With DFT-r2SCAN, we obtain for AlGaAu₂Sr (space group #129) a DOS(E_F) (with SOC) of 0.45 per eV per atom.
Calculations on a Pd antisite on the Ge site in PdGeO₄ (space group #12) (in equilibrium with the competing phases the host would decompose into) with r2SCAN+rVV10 with HSE06 band edges (remark: Its formation energy is below zero at every Fermi level, so either the crystal takes up this defect in bulk, or a competing phase that would limit it isn't listed) yield a formation energy with the Fermi level at midgap of -0.40 eV.
Calculations on C₂₆H₃₈N₄NiO₄ (space group #2) with r2SCAN+rVV10 yield an on-site magnetic moment m_Ni of 1.60 Bohr magnetons.
With DFT-HSE06, we obtain for HfLi₂P₂ (space group #164) a theoretical energy gap of 0.13 eV.